DFT results

Crystal & Space group & Method & Remark & Mean linear thermal expansion coefficient at 300 K [10⁻⁶/K] & observed \\
\hline
cadmium oxide & P4$_2$/mnm & r²SCAN & doubtful: two programs disagree under PBEsol & -0.587 & CdO (NaCl type, Fm-3m): linear thermal expansion coefficient 13.2 10⁻⁶/K (mean coefficient on heating, labelled alpha-1000) \\